Fr4HgAs2 in R-3m, #166 by r²SCAN+rVV10 => hull distance 0.0 meV atom⁻¹, crystallographic density Dx 6.11 g/cc, E_form (SOC) -0.537 eV per atom